First-principles data

At the MEAM (force field) level, the Co1 Fe1(11-20) surface in No. 187 (8.6 Å thick layer) shows a surface formation energy of 2.30 J/m^2.
According to PBE, the 1T-ZrTe2(0001) surface has a surface formation energy of 0.02 J/m^2.
According to PBE, the (221) surface of Sr3Pb in Pm-3m has a surface formation energy of 0.43 J/m^2.
According to r²SCAN, the As1 Ge1 Ti1(111) surface in No. 129 has a surface formation energy of 1.07 J/m^2.
At the MACE-MPA-0 (machine-learned potential) level, the O1 Ti1(11-20) surface in No. 187 (8.4 Å thick layer) shows a surface formation energy of 1.40 J/m^2.
At the MACE-MPA-0 (machine-learned potential) level, the L10 NiFe(101) surface (8.2 Å thick layer) shows a surface formation energy of 2.26 J/m^2.
At the PBE level, the (100) surface of ZrLi in P4/nmm (4.5 Å film) (remark: doubtful: it includes the strain energy of another functional's geometry) shows a surface formation energy of 1.21 J/m^2.
According to r2SCAN+rVV10, the Cl1 Cu1 O2 Sr2(0001) surface in No. 166 (remark: may be polar) has a surface formation energy of 1.58 J/m^2.